| crystal | space group | functional | result |
|---|---|---|---|
| Ti4ZnPN2 | P-6m2 | DFT (r2SCAN) | energy above hull 109 meV/atom; cohesive energy 5.49 eV/atom; states at Fermi level 0.38 per eV per atom; unenhanced Sommerfeld coefficient 7.12 mJ/(mol K²); density 5.20 g/cm³ |
| LaNi4Au | F-43m | DFT (r2SCAN) | energy above hull 114 meV/atom; cohesive energy 4.55 eV/atom; states at Fermi level 0.78 per eV per atom; unenhanced Sommerfeld coefficient 11.04 mJ/(mol K²); density 10.64 g/cm³; formation energy with spin-orbit coupling -0.228 eV/atom |
| LaCoNiGe2 | I-4m2 | DFT (r2SCAN) | energy above hull 6 meV/atom; cohesive energy 4.86 eV/atom; states at Fermi level 0.44 per eV per atom; unenhanced Sommerfeld coefficient 5.25 mJ/(mol K²); density 7.67 g/cm³ |
| Mg2Pd5Zn5 | C2/m | DFT (r2SCAN) | energy above hull 73 meV/atom; cohesive energy 3.11 eV/atom; states at Fermi level 0.27 per eV per atom; unenhanced Sommerfeld coefficient 7.8 mJ/(mol K²); density 8.50 g/cm³ |
| Sc5NiPt4 | P4/mmm | DFT (r2SCAN) | energy above hull 18 meV/atom; cohesive energy 5.89 eV/atom; states at Fermi level 0.57 per eV per atom; unenhanced Sommerfeld coefficient 13.3 mJ/(mol K²); density 10.2 g/cm³; formation energy with spin-orbit coupling -1.117 eV/atom |
| Co6Ni5Ir | Cmmm | DFT (r2SCAN) | energy above hull 21 meV/atom; cohesive energy 4.90 eV/atom; states at Fermi level 0.78 per eV per atom; unenhanced Sommerfeld coefficient 22.2 mJ/(mol K²); density 10.52 g/cm³; formation energy with spin-orbit coupling -0.002 eV/atom |
| PtSn4 | P4/nbm | DFT (r2SCAN) | energy above hull 71 meV/atom; cohesive energy 3.94 eV/atom; states at Fermi level 0.45 per eV per atom; unenhanced Sommerfeld coefficient 5.30 mJ/(mol K²); density 9.27 g/cm³; formation energy with spin-orbit coupling -0.179 eV/atom |
| MgTiPd2 | Fm-3m | DFT (r2SCAN) | energy above hull 28 meV/atom; cohesive energy 4.26 eV/atom; states at Fermi level 0.75 per eV per atom; unenhanced Sommerfeld coefficient 7.04 mJ/(mol K²); density 7.57 g/cm³ |
| L10 VPt | - | DFT (r2SCAN) | energy above hull 41 meV/atom; cohesive energy 5.81 eV/atom; states at Fermi level 0.64 per eV per atom; unenhanced Sommerfeld coefficient 3.04 mJ/(mol K²); density 14.38 g/cm³; formation energy with spin-orbit coupling -0.634 eV/atom |
| LuCuGa2 | Cmcm | DFT (r2SCAN) | energy above hull 5 meV/atom; cohesive energy 4.00 eV/atom; states at Fermi level 0.35 per eV per atom; unenhanced Sommerfeld coefficient 3.28 mJ/(mol K²); density 9.35 g/cm³ |
| NbIr5Al4 | P4/mmm | DFT (r2SCAN) | energy above hull 0.0 meV/atom; cohesive energy 6.63 eV/atom; states at Fermi level 0.18 per eV per atom; unenhanced Sommerfeld coefficient 4.3 mJ/(mol K²); density 13.9 g/cm³; formation energy with spin-orbit coupling -0.963 eV/atom |
| V13Fe3 | Amm2 | DFT (r2SCAN) | energy above hull 19 meV/atom; cohesive energy 4.72 eV/atom; states at Fermi level 0.93 per eV per atom; unenhanced Sommerfeld coefficient 34.9 mJ/(mol K²); density 6.79 g/cm³ |